DFT results

NdSb2 in Cmce was studied in r²SCAN with the coupling to phonons, where its Sommerfeld coefficient γ in r2SCAN equals 2.65 mJ/(mol K²). hexagonal In1 Mg3 in P6₃/mmc was studied in DFT-LDA, where its density equals 3.68 g/cm³, its energy above competing phases equals -3 meV/atom and its states at Fermi level equals 0.44 per eV per atom. Ca3YRhO6 in R-3c was studied in DFT (r2SCAN), where its static dielectric constant equals 16.3. A missing Te atom (VTe) in tetragonal Ag2 Ba1 F2 Sr1 Te2 in P4mm (1a position with (x, y, z) = (0, 0, 0.81)) was studied in r²SCAN with HSE06 band edges (remark: further charges may be stable), where its unpaired electrons (charge +2) equals 0.00, its unpaired electrons (charge 0) equals 0.00, its unpaired electrons (charge -1) equals 1 and its unpaired electrons (charge -2) equals 0.00. Within DFT (r2SCAN), orthorhombic Mg3 Nb2 O8 in Cmce (T = 600 K) is found to have a lattice thermal conductivity within one 100 nm grain (a) of 3.9 W/(m K), a lattice thermal conductivity within one 100 nm grain (b) of 2.8 W/(m K) and a lattice thermal conductivity within one 100 nm grain (c) of 3.8 W/(m K). Within PET-OMat-S (machine-learned potential), GdNiO2 in P4/mmm is found to have a volume of 12.2 Å³/atom. Within PBEsol, for the best-conducting or the mean polarisation, rhombohedral In3 Se4 in R3̄m (wavelength: 633, thickness: 10) (remark: above a zero of ε1 at 1.09 eV that is too damped to count) is found to have an energy of the lowest plasmon for the best-conducting or the mean polarisation of 14.81 eV. monoclinic Ge2 Sc5 in C2/c was studied in DFT (r2SCAN) (remark: the magnetic order is undecided), where its magnetic moment equals 0.00 μB/atom. Within r²SCAN+U, monoclinic Ba2 O4 V1 in P2₁/c is found to have a formation energy of -2.96 eV/atom. Within DFT (r2SCAN), orthorhombic Ba1 F1 P1 in Cmcm is found to have a states at the Fermi level of 0.20 per eV per atom. Ni4AlGe3 in R3 (double counting: fixed, bands: pbesol, kelvin: 600) was studied in PBEsol+DMFT at 600 K with a fixed double counting, paramagnetic, where its paramagnet's gap by DMFT equals 0.0 eV, its mass enhancement by DMFT equals 1.20, its electronic heat capacity coefficient γ by DMFT, per formula unit equals 10.7 mJ/(mol K²), its paramagnet's largest lasting local moment along one axis by DMFT equals 0.05 μB and its largest instantaneous local moment along one axis by DMFT equals 0.97 μB. orthorhombic C1 Nb1 Zr2 in Cmcm ((010) biaxial strain, ε = +2%) was studied in DFT (PBEsol), where its lowest optical phonon at the zone centre (negative if imaginary) equals 44.89 cm⁻¹. monoclinic Ag1 K1 O2 in C2/c ((001) biaxial strain, ε = +1%) was studied in DFT (PBEsol), where its lowest optical phonon at the zone centre (negative if imaginary) equals 92.66 cm⁻¹, its mean electronic relative permittivity equals 3.795 and its long-wavelength refractive index (mean over directions) equals 1.948. tetragonal Co2 Pt1 Zr5 in I4/mcm was studied in DFT (r2SCAN), where its theoretical band gap with spin-orbit coupling equals 0.00 eV. Within DFT (r2SCAN), orthorhombic Al2 Ba3 Ge2 in Immm is found to have an electron phonon coupling lambda of 0.35, a three lowest branches share of lambda of 14 %, a superconducting temperature of 0.00 K, a superconducting temperature anisotropic of 0.00 K, a Sommerfeld coefficient with phonon enhancement of 8.9 mJ/(K² mol of formula units) and a states of both spins at Fermi level of 0.40 per eV per atom. Within DFT (r2SCAN), cubic Ba1 Cu3 P3 in Pm3̄n is found to have a states at the Fermi level of 0.45 per eV per atom.